According to HSE06 hybrid DFT, orthorhombic Ga4AlP2As3 (#44) (under biaxial strain of -1.2% in the (010) plane) has a strong-absorption onset (α = 10 μm⁻¹) of 3.001 eV, a spectral reflectance at 589 nm of 29.01 %, an optical constant n at 589 nm of 3.335, an optical constant n at 193 nm of 1.918 and a k (193 nm) of 2.922.
At the r2SCAN meta-GGA level, the (0 0 1) surface of tetragonal zirconium palladium silicide Zr4PdSi (#124) shows a surface energy per unit area of 1.9 J/m².
According to r2SCAN with spin–orbit coupling, tetragonal RuPd12Pt3 intermetallic (#123) has a MAE/V of -0.34 MJ/m³, a magneto-crystalline anisotropy energy E_MCA of -0.52 meV per magnetic atom and a spin-only magnetisation of 0.35 T.
According to r2SCAN+rVV10, monoclinic tin hypothiodiphosphate (#14) has a density of 3.55 g cm⁻³, a decomposition energy ΔEd (compound minus competing phases) of -23 meV/atom and a cohesive energy of the solid of 3.67 eV atom⁻¹. When Sn2P2S6 (monoclinic, first modification) is measured, the density is 3.54 g/cm³.
At the r2SCAN meta-GGA level, tetragonal CaGe2Zn2 (#139) shows an electronic density of states near the Fermi level (within about 0.2 eV) of 0.235 states/eV per atom, an intraband plasma frequency ωp (isotropic average) of 4.049 eV, a ħω_p,ab of 4.282 eV, an ωp ∥ c of 3.539 eV, a directionally averaged resistivity–mean free path product of 23.76 10⁻¹⁶ Ω m² and a ρλ perpendicular to the c-axis of 22.24 10⁻¹⁶ Ω m².
According to r2SCAN meta-GGA, orthorhombic Ni6In2AlSn3 intermetallic (#25) has a R(450 nm) of 38 %, a R(550 nm) of 47 %, a R(633 nm) of 63 % and a R(650 nm) of 64 %.
At the r2SCAN meta-GGA level, orthorhombic iron titanium silicide FeTi2Si2 (#71) shows a lattice parameter along the a axis of 3.632 Å, a unit-cell edge length b of 4.953 Å, a lattice parameter c of 7.616 Å, a density of 5.037 g cm⁻³ and an average nearest-neighbor distance of 2.381 Å.
According to r2SCAN meta-GGA, an O_i^{0} center in cubic strontium tantalum oxide Sr3Ta4O12 (#204) (supercell size: 38 atoms) has an electronic density of states near the Fermi level (within about 0.4 eV) of 0.122 states/eV per atom.